Formula  Symmetry  Functional  Remark  Result
L12 Pd₃Sn  Pm3̄m  MACE-MPA-0 (machine-learned potential)  -  volume of the unit cell 66.80 Å³; number of atoms in the cell 4
MgCa₄TeS₄  Immm  DFT-PBEsol  -  volume of the unit cell (20 atoms) 461.6 Å³
Pd₆Ge₂Si  P6̄  SOGGA  -  volume of the unit cell (9 atoms) 128.8 Å³
NbRuAu intermetallic  Pmma  DFT-r2SCAN  -  volume of the unit cell (12 atoms) 197.0 Å³
magnesium iron hydride Mg₂FeH₆  Fm3̄m  DFT-PBEsol  -  volume of the unit cell 254.4 Å³; number of atoms in the cell 36
Ti4FeRe3  Im-3m  DFT-PBEsol  -  volume of the unit cell 227.1 Å³; number of atoms in the cell 16
mercury zinc selenide HgZnSe₂  R3m  MACE-MPA-0+D3(BJ) (machine-learned potential)  -  volume of the unit cell (hexagonal axes) 312.1 Å³; number of formula units Z 3
ordered Si₂.₅Ge₀.₅N₄  Cc  DFT (LDA)  -  volume of the unit cell (56 atoms) 590.5 Å³; volume per atom 10.54 Å³
ordered TaRu₂Sn₀.₅Ge₀.₅  P3̄m1  DFT-r2SCAN  -  volume of the unit cell 130.5 Å³; number of atoms in the cell 8
NpNi2Ge2  I4/mmm  HSE12s  not the ground state  volume of the unit cell (Z = 2) 158.1 Å³
hafnium telluride HfTe₂  P3̄m1  PBE+D3(BJ)  -  volume of the unit cell 85.96 Å³; number of formula units Z 1
cadmium zinc telluride CdZnTe₂  Pmm2  DFT-HSE06  -  volume of the unit cell 128.2 Å³; number of formula units Z 1
copper nickel oxide CuNiO₂  C2/m  DFT-r2SCAN  -  volume of the unit cell (8 atoms) 82.70 Å³
Zr₃ScAg₄ intermetallic  I4mm  MACE-MPA-0 (machine-learned potential)  -  volume of the unit cell 321.3 Å³; number of formula units Z 2; volume per atom 20.08 Å³
TiPdNiGa  F-43m  SCAN  -  volume of the unit cell 217.0 Å³; number of formula units Z 4
lanthanum rhodium carbide LaRhC₂  P4₁  DFT-r2SCAN  -  volume of the unit cell 242.9 Å³; number of formula units Z 4
Mg₄CdS₃Se₂  R3m  DFT-r2SCAN  -  volume of the unit cell (hexagonal axes) 736.7 Å³; number of formula units Z 3; volume per atom 24.56 Å³
lead manganese fluoride PbMn₂F₆  P3̄1m  DFT-PBEsol  -  volume of the unit cell (Z = 1) 137.8 Å³; volume per atom 15.31 Å³
RuRhPt2  R3m  DFT-r2SCAN  -  volume of the unit cell (hexagonal axes, 12 atoms) 173.6 Å³; volume per atom 14.47 Å³
CdGeAsP  I2₁2₁2₁  DFT-PBEsol  -  volume of the unit cell 375.7 Å³; number of formula units Z 4
NiCuAl intermetallic  P3m1  EAM (force field)  doubtful: it relaxed to a cell whose proportions differ from the given one's by over 8%  volume of the unit cell (Z = 1) 39.30 Å³
barium magnesium tungsten oxide BaMgW₂O₈  I4̄m2  PET-OMAD-S (machine-learned potential)  -  volume of the unit cell (Z = 2) 387.7 Å³; volume per atom 16.15 Å³
CuLa₂SbS₅  Cmc2₁  DFT-r2SCAN  -  volume of the unit cell 846.0 Å³; number of atoms in the cell 36
In2AlBSb4  Amm2  DFT-r2SCAN  -  volume of the unit cell (Z = 2) 465.6 Å³